Computed values

DFT (r2SCAN) predicts that the gadolinium cobalt bromide Gd₂Co₂Br in P-6m2, no. 187 has an imaginary dielectric function ε2 (interband only) at 3 eV of 12 and an imaginary dielectric function ε2 (interband only) at 5 eV of 4.8. r2SCAN+rVV10 predicts that the barium indium bismuth antimonide Ba₂In₂Bi₂Sb in C2/m, no. 12 has an imaginary dielectric function ε2 (interband only) at 3 eV of 12 and an imaginary dielectric function ε2 (interband only) at 5 eV of 5.5. DFT (r2SCAN) predicts that the vanadium manganese iron silicide VMnFe₄Si₂ in R-3m, no. 166 has an imaginary dielectric function ε2 (interband only) at 3 eV of 32 and an imaginary dielectric function ε2 (interband only) at 5 eV of 11. DFT (r2SCAN) gives intermetallic Zr₆CuSn₂ in P-62m, no. 189 an imaginary dielectric function ε2 (interband only) at 0.5 eV of 56, an imaginary dielectric function ε2 (interband only) at 0.75 eV of 30, an imaginary dielectric function ε2 (interband only) at 1 eV of 24, an imaginary dielectric function ε2 (interband only) at 1.25 eV of 23, an imaginary dielectric function ε2 (interband only) at 1.5 eV of 29 and an imaginary dielectric function ε2 (interband only) at 2 eV of 19. DFT (r2SCAN) gives intermetallic ZrPt₂Al₄ in Pnma, no. 62 an imaginary dielectric function ε2 (interband only) at 3 eV of 16 and an imaginary dielectric function ε2 (interband only) at 5 eV of 8.0. DFT (r2SCAN) predicts that CaAu2Ga in R-3m has an imaginary dielectric function ε2 (interband only) at 0.5 eV of 43, an imaginary dielectric function ε2 (interband only) at 0.75 eV of 25, an imaginary dielectric function ε2 (interband only) at 1 eV of 14, an imaginary dielectric function ε2 (interband only) at 1.25 eV of 9.3, an imaginary dielectric function ε2 (interband only) at 1.5 eV of 12 and an imaginary dielectric function ε2 (interband only) at 2 eV of 5.8. DFT (r2SCAN) predicts that the zirconium osmium germanide ZrOsGe in P-62m, no. 189 has an imaginary dielectric function ε2 (interband only) at 3 eV of 21 and an imaginary dielectric function ε2 (interband only) at 5 eV of 10. DFT (r2SCAN) predicts that Sc₃As₂Te in P6₃/mmc, no. 194 has an imaginary dielectric function ε2 (interband only) at 0.5 eV of 0.43, an imaginary dielectric function ε2 (interband only) at 0.75 eV of 10, an imaginary dielectric function ε2 (interband only) at 1 eV of 26, an imaginary dielectric function ε2 (interband only) at 1.25 eV of 14, an imaginary dielectric function ε2 (interband only) at 1.5 eV of 9.5 and an imaginary dielectric function ε2 (interband only) at 2 eV of 7.8. DFT (r2SCAN) gives the magnesium copper phosphide Mg₂Cu₃P in P6₃/mmc, no. 194 an imaginary dielectric function ε2 (interband only) at 0.5 eV of 46, an imaginary dielectric function ε2 (interband only) at 0.75 eV of 44, an imaginary dielectric function ε2 (interband only) at 1 eV of 43, an imaginary dielectric function ε2 (interband only) at 1.25 eV of 28, an imaginary dielectric function ε2 (interband only) at 1.5 eV of 25 and an imaginary dielectric function ε2 (interband only) at 2 eV of 20. DFT (r2SCAN) gives intermetallic LaZn₂Al₃ in P6/mmm, no. 191 an imaginary dielectric function ε2 (interband only) at 3 eV of 16 and an imaginary dielectric function ε2 (interband only) at 5 eV of 6.5. r2SCAN+rVV10 predicts that Cu2ZrTe3 in C2/m has an imaginary dielectric function ε2 (interband only) at 0.5 eV of 4.6, an imaginary dielectric function ε2 (interband only) at 0.75 eV of 5.1, an imaginary dielectric function ε2 (interband only) at 1 eV of 5.2, an imaginary dielectric function ε2 (interband only) at 1.25 eV of 6.3, an imaginary dielectric function ε2 (interband only) at 1.5 eV of 9.1 and an imaginary dielectric function ε2 (interband only) at 2 eV of 12. DFT (r2SCAN) gives intermetallic Mg₂Pd₉Ag in P4/mmm, no. 123 an imaginary dielectric function ε2 (interband only) at 0.5 eV of 116, an imaginary dielectric function ε2 (interband only) at 0.75 eV of 54, an imaginary dielectric function ε2 (interband only) at 1 eV of 31, an imaginary dielectric function ε2 (interband only) at 1.25 eV of 22, an imaginary dielectric function ε2 (interband only) at 1.5 eV of 19 and an imaginary dielectric function ε2 (interband only) at 2 eV of 16. DFT (r2SCAN) gives NbVMo2 in Pmma an imaginary dielectric function ε2 (interband only) at 0.5 eV of 85, an imaginary dielectric function ε2 (interband only) at 0.75 eV of 53, an imaginary dielectric function ε2 (interband only) at 1 eV of 37, an imaginary dielectric function ε2 (interband only) at 1.25 eV of 33, an imaginary dielectric function ε2 (interband only) at 1.5 eV of 30 and an imaginary dielectric function ε2 (interband only) at 2 eV of 26. DFT (r2SCAN) predicts that CaRu2As2 in I4/mmm has an imaginary dielectric function ε2 (interband only) at 0.5 eV of 12, an imaginary dielectric function ε2 (interband only) at 0.75 eV of 14, an imaginary dielectric function ε2 (interband only) at 1 eV of 13, an imaginary dielectric function ε2 (interband only) at 1.25 eV of 16, an imaginary dielectric function ε2 (interband only) at 1.5 eV of 15 and an imaginary dielectric function ε2 (interband only) at 2 eV of 17. DFT (r2SCAN) gives intermetallic CuAu₅Zn₄ in P4/mmm, no. 123 an imaginary dielectric function ε2 (interband only) at 3 eV of 8.3 and an imaginary dielectric function ε2 (interband only) at 5 eV of 4.0. DFT (r2SCAN) gives LaAl in Pbcm an imaginary dielectric function ε2 (interband only) at 0.5 eV of 66, an imaginary dielectric function ε2 (interband only) at 0.75 eV of 64, an imaginary dielectric function ε2 (interband only) at 1 eV of 54, an imaginary dielectric function ε2 (interband only) at 1.25 eV of 41, an imaginary dielectric function ε2 (interband only) at 1.5 eV of 33 and an imaginary dielectric function ε2 (interband only) at 2 eV of 27. DFT (r2SCAN) predicts that Y2Pt4CuP3 in P-4m2 has an imaginary dielectric function ε2 (interband only) at 0.5 eV of 59, an imaginary dielectric function ε2 (interband only) at 0.75 eV of 37, an imaginary dielectric function ε2 (interband only) at 1 eV of 18, an imaginary dielectric function ε2 (interband only) at 1.25 eV of 14, an imaginary dielectric function ε2 (interband only) at 1.5 eV of 18 and an imaginary dielectric function ε2 (interband only) at 2 eV of 14. r2SCAN+rVV10 predicts that the cesium lead chloride Cs₃Pb₄Cl₁₂ in Im-3, no. 204 has an imaginary dielectric function ε2 (interband only) at 0.5 eV of 0.26, an imaginary dielectric function ε2 (interband only) at 0.75 eV of 0.15, an imaginary dielectric function ε2 (interband only) at 1 eV of 0.08, an imaginary dielectric function ε2 (interband only) at 1.25 eV of 0.04, an imaginary dielectric function ε2 (interband only) at 1.5 eV of 0.08 and an imaginary dielectric function ε2 (interband only) at 2 eV of 0.34. DFT (r2SCAN) predicts that intermetallic W₂RhIr in Pmmm, no. 47 has an imaginary dielectric function ε2 (interband only) at 0.5 eV of 17, an imaginary dielectric function ε2 (interband only) at 0.75 eV of 16, an imaginary dielectric function ε2 (interband only) at 1 eV of 24, an imaginary dielectric function ε2 (interband only) at 1.25 eV of 28, an imaginary dielectric function ε2 (interband only) at 1.5 eV of 33 and an imaginary dielectric function ε2 (interband only) at 2 eV of 34. DFT (r2SCAN) predicts that intermetallic Mg₃RhCu₂In₃ in P-62m, no. 189 has an imaginary dielectric function ε2 (interband only) at 3 eV of 12 and an imaginary dielectric function ε2 (interband only) at 5 eV of 4.2. DFT (r2SCAN) gives intermetallic Mg₃Hf₂Ni₂ in Cmmm, no. 65 an imaginary dielectric function ε2 (interband only) at 3 eV of 13 and an imaginary dielectric function ε2 (interband only) at 5 eV of 5.3. DFT (r2SCAN) predicts that intermetallic SrCu₆Sn₂ in P4/mmm, no. 123 has an imaginary dielectric function ε2 (interband only) at 0.5 eV of 61, an imaginary dielectric function ε2 (interband only) at 0.75 eV of 43, an imaginary dielectric function ε2 (interband only) at 1 eV of 29, an imaginary dielectric function ε2 (interband only) at 1.25 eV of 21, an imaginary dielectric function ε2 (interband only) at 1.5 eV of 19 and an imaginary dielectric function ε2 (interband only) at 2 eV of 16. DFT (r2SCAN) predicts that intermetallic CaMgAu₅ in I-4m2, no. 119 has an imaginary dielectric function ε2 (interband only) at 3 eV of 6.6 and an imaginary dielectric function ε2 (interband only) at 5 eV of 5.3. DFT (r2SCAN) gives the yttrium nickel silicide YNiSi₂ in R-3m, no. 166 an imaginary dielectric function ε2 (interband only) at 0.5 eV of 11, an imaginary dielectric function ε2 (interband only) at 0.75 eV of 15, an imaginary dielectric function ε2 (interband only) at 1 eV of 13, an imaginary dielectric function ε2 (interband only) at 1.25 eV of 13, an imaginary dielectric function ε2 (interband only) at 1.5 eV of 14 and an imaginary dielectric function ε2 (interband only) at 2 eV of 16. DFT (r2SCAN) predicts that the zirconium tantalum silicide ZrTaSi in Pnma, no. 62 has an imaginary dielectric function ε2 (interband only) at 0.5 eV of 53, an imaginary dielectric function ε2 (interband only) at 0.75 eV of 40, an imaginary dielectric function ε2 (interband only) at 1 eV of 34, an imaginary dielectric function ε2 (interband only) at 1.25 eV of 27, an imaginary dielectric function ε2 (interband only) at 1.5 eV of 24 and an imaginary dielectric function ε2 (interband only) at 2 eV of 20. DFT (r2SCAN) gives the thallium barium silver oxide Tl₂Ba₂AgO₆ in C2/m, no. 12 an imaginary dielectric function ε2 (interband only) at 0.5 eV of 1.0, an imaginary dielectric function ε2 (interband only) at 0.75 eV of 1.7, an imaginary dielectric function ε2 (interband only) at 1 eV of 2.8, an imaginary dielectric function ε2 (interband only) at 1.25 eV of 1.7, an imaginary dielectric function ε2 (interband only) at 1.5 eV of 0.74 and an imaginary dielectric function ε2 (interband only) at 2 eV of 0.66. DFT (r2SCAN) gives intermetallic SrGa₃Sn in Imm2, no. 44 an imaginary dielectric function ε2 (interband only) at 0.5 eV of 29, an imaginary dielectric function ε2 (interband only) at 0.75 eV of 19, an imaginary dielectric function ε2 (interband only) at 1 eV of 19, an imaginary dielectric function ε2 (interband only) at 1.25 eV of 22, an imaginary dielectric function ε2 (interband only) at 1.5 eV of 21 and an imaginary dielectric function ε2 (interband only) at 2 eV of 25. DFT (r2SCAN) gives LaCoN in P42/mmc an imaginary dielectric function ε2 (interband only) at 3 eV of 9.0 and an imaginary dielectric function ε2 (interband only) at 5 eV of 7.1. r2SCAN+rVV10 gives BaAuSb3 in P21/m an imaginary dielectric function ε2 (interband only) at 3 eV of 15 and an imaginary dielectric function ε2 (interband only) at 5 eV of 6.7. DFT (r2SCAN) predicts that intermetallic HfPd₃ in Pm-3m, no. 221 has an imaginary dielectric function ε2 (interband only) at 0.5 eV of 0.03, an imaginary dielectric function ε2 (interband only) at 0.75 eV of 0.52, an imaginary dielectric function ε2 (interband only) at 1 eV of 6.2, an imaginary dielectric function ε2 (interband only) at 1.25 eV of 11, an imaginary dielectric function ε2 (interband only) at 1.5 eV of 14 and an imaginary dielectric function ε2 (interband only) at 2 eV of 28. DFT (r2SCAN) gives intermetallic Y₂Ir₂Cu in C2/c, no. 15 an imaginary dielectric function ε2 (interband only) at 3 eV of 14 and an imaginary dielectric function ε2 (interband only) at 5 eV of 7.7. DFT (r2SCAN) predicts that Sr₂ScTeO₆ in R-3, no. 148 has an imaginary dielectric function ε2 (interband only) at 3 eV of 1.0 and an imaginary dielectric function ε2 (interband only) at 5 eV of 0.89.